DFT results

Mo-Nb-V compound MoNbV4 (No. 216) by r2SCAN -> cell volume V 350.8 Å³, number of formula units Z 4
Mg-Y-Ni-Sn compound MgY2Ni4Sn3 (No. 115) by r2SCAN -> unit cell volume 188.3 Å³, number of formula units Z 1
BaTeF6 (No. 11) by r2SCAN -> cell volume V (Z = 2) 248.5 Å³
ScNbO4 (P-4m2) by PBEsol -> cell volume 62.45 Å³, number of atoms in the cell 6, volume per atom 10.41 Å³
RePt (Pmma) by PBEsol -> cell volume V (Z = 2) 58.41 Å³
Na5HCl3F (No. 8) by r2SCAN -> volume of the unit cell 371.4 Å³, number of formula units Z 2
Si6C5Sn (No. 25) by MACE-MPA-0 (machine-learned potential) -> cell volume V 148.4 Å³, number of atoms in the cell 12, volume per atom 12.37 Å³
C16H11N3 (No. 2) by rVV10 -> volume of the conventional unit cell (Z = 2) 569.9 Å³